Simulation summary

1. Bi3CuS5 (C2/m): DFT-r2SCAN unit cell volume (36 atoms) 873.4 Å³
2. SnGeTe2 (Cm): DFT-PBEsol unit cell volume (16 atoms) 458.2 Å³, volume per atom 28.64 Å³
3. Sc4ZrCu (P4/mmm): DFT (LDA) unit cell volume 121.3 Å³, number of formula units Z 1
4. zircon-type europium orthovanadate: DFT-r2SCAN unit cell volume 334.1 Å³, number of formula units Z 4
5. barium titanate (BaTiO3) (Amm2): DFT-PBEsol unit cell volume (Z = 2) 127.2 Å³
6. Ca2SnTe3 (P-3m1): DFT-r2SCAN unit cell volume 196.6 Å³, number of formula units Z 1
7. CaLa4Y (P4/mmm): DFT-r2SCAN unit cell volume (Z = 1) 225.1 Å³
8. K6InAs3 (P21/m): PET-OMat-S (machine-learned potential) unit cell volume 694.6 Å³, number of formula units Z 2